First-principles data

Within r2SCAN+rVV10, C22H24N2O6S (P1) is found to have a B0 of 12 GPa.